Computed values

According to DFT-r2SCAN, AuBaNiSn$_2$ [P4/nmm] has a states at Fermi level with spin-orbit coupling of 0.51 per eV per atom.